lithium oxalate (No. 14) was studied in r2SCAN+rVV10, where its shear modulus equals 34 GPa and its Young's modulus equals 84 GPa. Within r2SCAN, ramsdellite MnO2 (Pnma) is found to have a shear modulus of 87 GPa and a Young's modulus of 220 GPa. rock-salt BaS (Fm-3m) was studied in r2SCAN, where its shear modulus equals 26 GPa and its Young's modulus equals 65 GPa. Within r2SCAN+rVV10, UPdBa$_{2}$O$_{6}$ (No. 12) is found to have a shear modulus of 22.4 GPa and a Young's modulus of 62.5 GPa. Within r2SCAN+rVV10, UPS (I4/mmm) is found to have a shear modulus of 60 GPa and a Young's modulus of 149 GPa. Within r2SCAN+rVV10, Ti$_{2}$AlTlO$_{6}$ (No. 12) is found to have a shear modulus of 40.1 GPa and a Young's modulus of 103 GPa. Ga$_{5}$Ni$_{7}$Nb$_{2}$ (No. 164) was studied in r2SCAN, where its shear modulus equals 66 GPa and its Young's modulus equals 176 GPa. Within PBE, HfTaCo (Fddd) is found to have a shear modulus of 44.4 GPa and a Young's modulus of 123 GPa.